First-principles data

## NiAl2Se4 (nickel aluminum selenide) in C2/m, monoclinic
PBEsol results
remark: not the ground state; doubtful
density of states within about 0.2 eV of the Fermi energy: 0.458 states/eV per atom

## Mg2ZrSnO6 in R3
r2SCAN results
C15: -3.9 GPa

## Cm2CF2 in P-3m1, trigonal
r²SCAN shifted to the HSE06 gap results
refractive index perpendicular to the c axis at 589 nm: 3.56
n_c(589 nm): 2.90

## BiZn2SbO6 in R3, rhombohedral
r²SCAN + spin-orbit coupling results
valence-band spin splitting: 0.00 meV
spin-splitting parameter α of the valence band: 0.10 eV Å
conduction band spin-splitting energy: 8 meV
spin-splitting coefficient α_CB: 0.27 eV Å

## PtGeTe in P2_13, cubic
r2SCAN results
conduction-band density-of-states effective mass: 2.8 m0
effective conduction band density of states (300 K): 1.2e+20 cm⁻³
CB1–CB2 separation: 0.00 eV
hole effective mass: 0.22 m0
m_dh*: 1.3 m0
effective DOS N_v (T = 300 K): 3.9e+19 cm⁻³

## RbKMoS4 (rubidium potassium molybdenum sulfide) in P2_1/m, monoclinic
r²SCAN + spin-orbit coupling results
valence-band spin splitting: 0.00 meV
spin-splitting parameter α of the valence band: 0.00 eV Å
conduction band spin-splitting energy: 0.00 meV
spin-splitting coefficient α_CB: 0.00 eV Å

## NiIr3B3 in R-3
r2SCAN results
unscreened free-electron (Drude) plasma energy: 2.33 eV
lowest bare plasma energy over all polarisations: 2.22 eV
LSPR quality factor −ε′/ε″ (λ = 633 nm): 0.00
solar absorptivity of the opaque material: 42 %
daylight transmittance of a 10 nm film: 25 %
width of the energy range where the principal components of Re ε differ in sign: 0.00 eV

## Nb3SeBr7 in P3m1, trigonal
r²SCAN+rVV10 results
exfoliation energy: 17.0 meV/Å^2
E_exf per atom: 68 meV atom⁻¹
vacuum level shift ΔE_vac across the layer: 0.75 eV
layer thickness z_max − z_min from atomic coordinates: 3.59 Å
strain ε of the layer when freed from the bulk: 0.0 %

## P6/mmm YSi2(10-10) on Pm-3m TiTc(110)
r²SCAN+rVV10 results
interface separation energy: 3.66 J/m²
shortest distance across the interface: 2.29 Å
V_CPD: -0.03 eV

## PtZrSe3Te in P3m1, trigonal
rev-vdW-DF2 results
density of states within about 0.2 eV of the Fermi energy: 0.188 states/eV per atom
shear modulus (VRH average): 24.98 GPa
Young's modulus (Voigt–Reuss–Hill average): 61.18 GPa
single-crystal elastic constant C11: 118.2 GPa
single-crystal elastic constant C12: 31.33 GPa
single-crystal elastic constant C13: 18.75 GPa

## ZrTa5B6 (zirconium tantalum boride) in C2/m, monoclinic, +1% equibiaxial strain in (001)
PBEsol results
density of states within about 0.4 eV of the Fermi energy: 0.212 states/eV per atom
E_strained − E_unstrained: 3.498 meV atom⁻¹
average of the two in-plane principal stresses (tension taken as positive): 4.747 GPa

## Ca-Mg compound Ca2Mg7 in R-3m, rhombohedral
r2SCAN results
abs. cross section per particle volume (small sphere in water, 400–700 nm): 18 μm²/μm³
abs. cross section per particle volume (small sphere in water, 700–1350 nm): 3.2 μm²/μm³